Computed values

* η-AuSn4 in Ccce: PBEsol with spin–orbit coupling free-carrier plasma frequency 5.2 eV, ⟨v_F²⟩^(1/2) 0.76 ×10⁶ m/s, sum of the spin-up and spin-down DOS at the Fermi energy 0.44 per eV per atom, electron-phonon coupling strength 0.69, electron–phonon transport coupling constant λtr 0.68, energy below which phonons contribute 50% of the transport coupling constant λtr 6.8 meV
* In2Ti2N in R-3m, rhombohedral: r2SCAN ωp (E ∥ a) 4.3 eV, c-axis plasma frequency 2.5 eV
* Sc4SeS3 in P63/mmc, hexagonal: r2SCAN free-carrier plasma frequency 2.9 eV, ⟨v_F²⟩^(1/2) 0.39 ×10⁶ m/s, sum of the spin-up and spin-down DOS at the Fermi energy 0.39 per eV per atom, electron-phonon coupling strength 0.37, electron–phonon transport coupling constant λtr 0.42, energy below which phonons contribute 50% of the transport coupling constant λtr 19 meV
* Ga4MgYb in P-6m2, hexagonal: r2SCAN free-carrier plasma frequency 3.0 eV, ⟨v_F²⟩^(1/2) 0.52 ×10⁶ m/s, ω_log 13 meV, α²F(ω)/ω-weighted RMS phonon energy 17 meV, λ⟨(ħω)²⟩ 50 meV², phonon energy ħω where cumulative λ(ω) reaches λ/2 14 meV
* Sc3MgCu2 in P4/mmm: r2SCAN free-carrier plasma frequency 4.2 eV, ⟨v_F²⟩^(1/2) 0.46 ×10⁶ m/s, ω_log 8.9 meV, α²F(ω)/ω-weighted RMS phonon energy 14 meV, λ⟨(ħω)²⟩ 110 meV², phonon energy ħω where cumulative λ(ω) reaches λ/2 7.4 meV